Task: estimate the r²SCAN result for Ta2Fe3Ir (P63/mmc).
Answer: unscreened free-electron (Drude) plasma energy 2.30 eV, lowest plasmon excitation energy 20.93 eV, quasi-static Q_LSPR (−ε1/ε2) at 633 nm 0.02, solar absorptivity of the opaque material 37 %, visible transmittance T_vis at a film thickness of 10 nm 17 % and hyperbolic spectral bandwidth Δ(ħω) 0.00 eV

Task: estimate the r²SCAN result for CaSc3Pt8 (R3m).
Answer: unscreened free-electron (Drude) plasma energy 3.45 eV, lowest plasmon excitation energy 21.02 eV, quasi-static Q_LSPR (−ε1/ε2) at 633 nm 0.07, solar absorptivity of the opaque material 37 %, visible transmittance T_vis at a film thickness of 10 nm 14 % and hyperbolic spectral bandwidth Δ(ħω) 0.00 eV

Task: estimate the r²SCAN result for Au3Zn13 (Amm2).
Answer: unscreened free-electron (Drude) plasma energy 7.21 eV, minimum principal-axis bare plasma energy ħω_p,min 7.05 eV, lowest plasmon excitation energy 11.34 eV, quasi-static Q_LSPR (−ε1/ε2) at 633 nm 2.2, solar absorptivity of the opaque material 14 % and visible transmittance T_vis at a film thickness of 10 nm 19 %

Q: What does r²SCAN give for Sc4Ir3Ga (P4/mmm)?
A: The unscreened free-electron (Drude) plasma energy is 3.99 eV, the minimum principal-axis bare plasma energy ħω_p,min is 3.52 eV, the lowest plasmon excitation energy is 13.38 eV, the quasi-static Q_LSPR (−ε1/ε2) at 633 nm is 0.52, the solar absorptivity of the opaque material is 42 % and the visible transmittance T_vis at a film thickness of 10 nm is 42 %.

Q: What does r²SCAN give for YZn10Al2 (Fmmm)?
A: The unscreened free-electron (Drude) plasma energy is 5.13 eV, the minimum principal-axis bare plasma energy ħω_p,min is 4.69 eV, the lowest plasmon excitation energy is 13.15 eV, the quasi-static Q_LSPR (−ε1/ε2) at 633 nm is 0.20, the solar absorptivity of the opaque material is 30 % and the visible transmittance T_vis at a film thickness of 10 nm is 8 %.

Task: estimate the r²SCAN result for TiCoNiSn (F-43m).
Answer: unscreened free-electron (Drude) plasma energy 1.71 eV, lowest plasmon excitation energy 15.45 eV, solar absorptivity of the opaque material 49 %, visible transmittance T_vis at a film thickness of 10 nm 27 % and average interband ε₂ between 800 and 2500 nm 36

Task: estimate the r²SCAN result for Ti2VCo3 (P4/mmm).
Answer: unscreened free-electron (Drude) plasma energy 3.66 eV, minimum principal-axis bare plasma energy ħω_p,min 3.42 eV, lowest plasmon excitation energy 15.99 eV, solar absorptivity of the opaque material 47 %, visible transmittance T_vis at a film thickness of 10 nm 18 % and hyperbolic spectral bandwidth Δ(ħω) 0.00 eV

Q: What does r²SCAN give for LaInAl (Immm)?
A: The unscreened free-electron (Drude) plasma energy is 3.52 eV, the minimum principal-axis bare plasma energy ħω_p,min is 2.87 eV, the lowest plasmon excitation energy is 12.06 eV, the solar absorptivity of the opaque material is 50 %, the visible transmittance T_vis at a film thickness of 10 nm is 30 % and the hyperbolic spectral bandwidth Δ(ħω) is 0.00 eV.

Q: What does r²SCAN give for Mg2AgAu5 (Pbam)?
A: The unscreened free-electron (Drude) plasma energy is 7.36 eV, the minimum principal-axis bare plasma energy ħω_p,min is 7.26 eV, the quasi-static Q_LSPR (−ε1/ε2) at 633 nm is 1.8, the solar absorptivity of the opaque material is 19 %, the visible transmittance T_vis at a film thickness of 10 nm is 40 % and the hyperbolic spectral bandwidth Δ(ħω) is 0.00 eV.

Task: estimate the r²SCAN result for Ni5GeSb (P4/mmm).
Answer: unscreened free-electron (Drude) plasma energy 3.62 eV, minimum principal-axis bare plasma energy ħω_p,min 3.52 eV, lowest plasmon excitation energy 16.95 eV, quasi-static Q_LSPR (−ε1/ε2) at 633 nm 0.21, solar absorptivity of the opaque material 40 % and visible transmittance T_vis at a film thickness of 10 nm 28 %

Q: What does r²SCAN give for La4Pd3Au (Pmm2)?
A: The unscreened free-electron (Drude) plasma energy is 4.23 eV, the minimum principal-axis bare plasma energy ħω_p,min is 3.41 eV, the lowest plasmon excitation energy is 11.09 eV, the quasi-static Q_LSPR (−ε1/ε2) at 633 nm is 0.07, the solar absorptivity of the opaque material is 44 % and the visible transmittance T_vis at a film thickness of 10 nm is 34 %.

Q: What does r2SCAN+rVV10 give for AgCuScSe3 (Cmcm)?
A: The unscreened free-electron (Drude) plasma energy is 2.65 eV, the minimum principal-axis bare plasma energy ħω_p,min is 1.33 eV, the lowest plasmon excitation energy is 17.42 eV, the solar absorptivity of the opaque material is 65 %, the visible transmittance T_vis at a film thickness of 10 nm is 56 % and the hyperbolic spectral bandwidth Δ(ħω) is 0.00 eV.